DFT results

compound	symmetry	functional	result
La2NiLiSb4	P-4m2	MACE-MPA-0 (machine-learned potential)	cell volume 203.3 Å³; number of formula units Z 1; volume per atom 25.42 Å³
Rb$_{2}$KLuBr$_{6}$	P2$_{1}$/c	r2SCAN+rVV10	cell volume 685.6 Å³; number of atoms in the cell 20
Cu$_{4}$ZnGe	P$\bar{1}$	DFT-r2SCAN	cell volume (Z = 1) 75.11 Å³
MoMn$_{2}$Ge$_{5}$	P$\bar{4}$n2	DFT-r2SCAN	cell volume 495.4 Å³; number of formula units Z 4
Ti$_{3}$S$_{5}$Se	Cm	rVV10	cell volume 361.9 Å³; number of formula units Z 2
Sr(HF)2(HF2)F	Pcca	DFT-r2SCAN	cell volume 392.0 Å³; number of atoms in the cell 36; volume per atom 10.89 Å³
NaPtInPb	F-43m	DFT-PBE	cell volume 350.8 Å³; number of atoms in the cell 16; volume per atom 21.93 Å³
CaAl2Te4	I422	PET-OMAD-S (machine-learned potential)	cell volume 423.7 Å³; number of formula units Z 2
Ti3TaCo8	R3m	PET-OMat-S (machine-learned potential)	cell volume (hexagonal axes, 36 atoms) 443.5 Å³
Zr$_{2}$TiNi$_{4}$As$_{4}$	Pm	DFT-r2SCAN	cell volume 172.0 Å³; number of atoms in the cell 11; volume per atom 15.64 Å³
Ag$_{2}$HgF$_{8}$	P4/mcc	DFT-r2SCAN	cell volume 330.2 Å³; number of atoms in the cell 22; volume per atom 15.01 Å³
Ca3GaAl	Cmcm	DFT-r2SCAN	cell volume (Z = 4) 569.0 Å³; volume per atom 28.45 Å³
LaAsO$_{4}$	P6$_{2}$22	r2SCAN0	cell volume 314.5 Å³; number of atoms in the cell 18
Mg$_{3}$Ir$_{2}$CdSi$_{2}$	Cm	MACE-MPA-0 (machine-learned potential)	cell volume (16 atoms) 270.5 Å³; volume per atom 16.91 Å³
BiSAt	P2$_{1}$/m	HSE06+D3(BJ)	cell volume (6 atoms) 201.8 Å³
Hg2Cd	I4/mmm	DFT-r2SCAN	cell volume (6 atoms) 142.9 Å³
CsCl-type CaTl	Pm$\bar{3}$m	revPBE	cell volume (Z = 1) 62.71 Å³
BiVO4	P4/nbm	DFT-PBEsol	cell volume (Z = 2) 149.8 Å³
Pb$_{4}$SnSe$_{2}$Te$_{3}$	R$\bar{3}$m	DFT-PBEsol	cell volume (hexagonal axes) 926.6 Å³; number of formula units Z 3
RbNa2Au3Bi2	P-3m1	r2SCAN+rVV10	cell volume 261.8 Å³; number of atoms in the cell 8
Ga$_{2}$TeSe	R3m	DFT (LDA)	cell volume (hexagonal axes) 316.6 Å³; number of atoms in the cell 12; volume per atom 26.38 Å³
ThCuSb$_{2}$	P4/nmm	DFT-PBEsol	cell volume 185.1 Å³; number of formula units Z 2
F6 Na2 Ru1	P42/mnm	DFT-r2SCAN	cell volume (18 atoms) 248.4 Å³
α-Mg	-	DFT-PBE	cell volume 45.76 Å³; number of atoms in the cell 2; volume per atom 22.88 Å³
SnWO$_{4}$	Pnna	DFT-HSE06	cell volume 332.9 Å³; number of atoms in the cell 24; volume per atom 13.87 Å³
H$_{4}$AlNF$_{4}$	I4/mcm	DFT (LDA)	cell volume (Z = 4) 307.5 Å³
Y$_{4}$NiRh$_{3}$	Pmmm	DFT-r2SCAN	cell volume (Z = 1) 158.1 Å³
ZrTiGe2	Pmmn	DFT-PBEsol	cell volume 137.5 Å³; number of formula units Z 2
NaMnF$_{4}$	P2$_{1}$/c	r2SCAN+rVV10	cell volume (Z = 2) 151.0 Å³
FeNi	Pm$\bar{3}$m	vdW-DF-cx	cell volume 22.42 Å³; number of atoms in the cell 2
ScSnO$_{2}$	R$\bar{3}$m	DFT-PBEsol	cell volume (hexagonal axes) 176.4 Å³; number of formula units Z 3
PbFCl-type SrFCl	-	DFT-PBE	cell volume 122.7 Å³; number of formula units Z 2; volume per atom 20.46 Å³